DFT results

Q: What does r²SCAN give for lakargiite (calcium zirconate)?
A: The band gap's slope at 300 K is -0.57 meV/K, the band gap's zero point shift is -503 meV, the band gap's shift at 300 K is -584 meV, the band gap's change from 0 to 300 K is -81 meV and the mean electronic permittivity is 4.30.

Task: estimate the AM05 result for PdInF6 in P-1 (-1.2% uniaxial strain along [100]) (remark: doubtful: the average over energy may be far from the value at the Fermi level itself, and can even change the other way).
Answer: density of states within about 0.2 eV of the Fermi level 0.605 states/eV per atom